Calculated properties

α-strontium cyanamide (T = 300 K) was studied in r2SCAN, where its isochoric heat capacity Cv equals 1.74 MJ/(m³ K).
BaCa2MgCd5AsP5 (Cm) was studied in DD-r2SCANH with spin-orbit coupling, where its theoretical band gap Eg equals 1.8 eV.
Within r2SCAN+rVV10, Sr3Ac2UP6 (C2/m) is found to have an E_hull of 54 meV/atom, a cohesive energy of 4.80 eV/atom, a density of 5.57 g/cm³ and a ΔHf (incl. SOC) of -1.413 eV/atom.
Within r2SCAN+rVV10 shifted to the HSE06 gap, LaGaPo2 (R-3m) is found to have a theoretical energy difference ΔE (absorption onset minus band gap) of 0.97 eV, a threshold energy for direct absorption of 10 per micrometer of 2.16 eV, a coefficient of direct absorption for 589 nm light of 8.9 per μm and an ideal solar conversion efficiency of a 0.5 micron thick PV cell without phonon-assisted absorption of 9.1 %.
RaGeN2 (Cmce) was studied in r2SCAN, where its electric field gradient Vzz at Ra equals 36.8 ×10²¹ V/m², its EFG asymmetry parameter η at the Ra site equals 0.84, its electric field gradient Vzz at Ge equals 4.16 ×10²¹ V/m², its EFG asymmetry parameter η at the Ge site equals 0.18, its magnitude of the Ge quadrupole coupling constant equals 19.7 MHz and its highest nuclear quadrupole resonance frequency of germanium equals 3.28 MHz.
Within r2SCAN, Li2TlGaTe4 (I-4) is found to have a lowest q = 0 optical phonon frequency ν_opt (minus sign if imaginary) of 41.02 1/cm, a ⟨ε∞⟩ of 7.736 and a long-wavelength index of refraction (isotropic average) of 2.781.
SrSnO3 (Cmcm) (+0.8% uniaxial strain along [100]) was studied in PBEsol, where its lowest q = 0 optical phonon frequency ν_opt (minus sign if imaginary) equals 87.75 1/cm, its ⟨ε∞⟩ equals 4.399 and its long-wavelength index of refraction (isotropic average) equals 2.097.
Within PBEsol, BaPtBiO6 (P312) (+1% strain applied along the [11-20] axis) is found to have a lowest q = 0 optical phonon frequency ν_opt (minus sign if imaginary) of 88.90 1/cm.
Na2AcNpO6 (P21/c) was studied in r2SCAN, where its bandgap (r2SCAN, SOC not included) equals 1.39 eV.
Within r2SCAN+U, a (10-11)-oriented Cs2KVF6 surface (R-3m) (half a plane of K termination above Cs, from the bulk band edges) is found to have a surface IP of 2.8 eV.
Within r2SCAN shifted to the HSE06 gap, RbAgIrF6 (C2) is found to have a theoretical energy difference ΔE (absorption onset minus band gap) of 0.02 eV, a threshold energy for direct absorption of 10 per micrometer of 2.25 eV, a coefficient of direct absorption for 589 nm light of 0.00 per μm and an ideal solar conversion efficiency of a 0.5 micron thick PV cell without phonon-assisted absorption of 8.9 %.
C18H20CdN6O8 (P-1) was studied in r2SCAN+rVV10, where its electron eff. mass (14° off the (100) normal) equals 4.3 m_0 and its electron effective mass me* (14° off the b-axis) equals 13 m_0.